First-principles data

ReO3-type WO₃ by SevenNet-l3i5 (machine-learned potential) => lowest optical phonon at the zone centre (negative if imaginary) -107.1 cm⁻¹
SrCuAgGeS₃Se (P1, triclinic), pressure: 2 GPa by BEEF-vdW => computed smallest direct gap 0.983 eV
Zr2Ti3Ni2 (C2/m) by DFT-r2SCAN => mean Bader basin volume (Zr) 17.5 Å³, mean Bader basin volume (Ti) 14.1 Å³, mean Bader basin volume (Ni) 20.9 Å³
Ba₂MnP₂ (Ibam, orthorhombic) by DFT-r2SCAN => Neel temperature 88 K